First-principles data

With r2SCAN+rVV10, we obtain for C2H6CsF2Ga (C2/c) a unit cell volume of 1246 Å³ and a number of formula units Z of 8. Calculations on cubic SrCuGa (P2_13, #198) with r²SCAN yield a unit-cell volume of 283.0 Å³ and a number of formula units Z of 4. With PET-OMAD-S (machine-learned potential), we obtain for tetragonal BaRu2GeP (I4mm, #107) a unit cell volume (Z = 2) of 197.9 Å³. Calculations on Heusler Ni2ScIn with LDA yield a cell volume V of 227.3 Å³ and a number of atoms in the cell of 16. With r²SCAN, we obtain for tetragonal Mg3Pt2Au (P4/mmm, #123) a volume of the unit cell (Z = 1) of 96.66 Å³. Calculations on tetragonal Ir2Ni4In2BC (I4/mmm, #139) with r2SCAN+rVV10 yield a unit cell volume of 247.9 Å³ and a number of formula units Z of 2. With GGA-PBE, we obtain for tetragonal MnNi2Cu (I4/mmm, #139) a cell volume of 92.80 Å³ and a number of formula units Z of 2. Calculations on tetragonal GaAlTeO6 (P-42_1m, #113) with r²SCAN yield a unit cell volume (Z = 2) of 179.8 Å³.